Computed values

ZnO3H4 (No. 146) / a learned potential, harmonic, at constant volume, without any electrons' part, on a structure that the potential relaxed and DFT didn't / constant-volume heat capacity CV at 298 K (MLIP, harmonic approximation): 106.4 J/(mol K)